Simulation summary

| Crystal | Symmetry | Method | Remark | Result |
|---|---|---|---|---|
| Mg2AuInS4 | Fmm2 | DFT (PBEsol) | - | unit cell volume (32 atoms) 734.8 Å³ |
| Pt5Au | Cmmm | DFT (r2SCAN) | - | cell volume 188.1 Å³; number of formula units Z 2; volume per atom 15.67 Å³ |
| cubic potassium hexachlororhenate | - | DFT (PBE) | not the ground state | unit cell volume (Z = 4) 1020 Å³ |
| KGeOsO5 | C2/c | DFT (r2SCAN) | - | conventional cell volume 417.9 Å³; number of atoms in the cell 32 |
| cubic cesium lead bromide | Pm-3m | LAK | - | unit cell volume 216.2 Å³; number of atoms in the cell 5; volume per atom 43.24 Å³ |
| Rb2C14(CO3) | P-6 | r2SCAN+rVV10 | - | unit cell volume 233.4 Å³; number of atoms in the cell 20 |
| YFeO4 | I41/amd | r2SCAN+U | - | volume of the conventional unit cell 316.8 Å³; number of atoms in the cell 24 |
| Ni4GeTe2 | R-3m | DFT (PBEsol) | - | unit cell volume (hexagonal axes) 350.5 Å³; number of atoms in the cell 21; volume per atom 16.69 Å³ |